Computed values

Task: estimate the DFT-r2SCAN result for type-II clathrate silicon [Fd-3m, cubic].
Answer: clamped-ion dielectric permittivity ε(∞) 9.28, lattice contribution to the static dielectric constant 0.01, optical refractive index 3.05, birefringence δ 0.000, sub-bandgap reflectance 0.256 and electronic polarizability α$_{e}$ 4.08 Å³ per formula unit
When Si (amorphous) is measured, the refractive index is 3.6 (at 1060 nm, 298 K). When Si (phase not stated) is measured, the electronic permittivity is 12 (below interband, above phonon frequencies).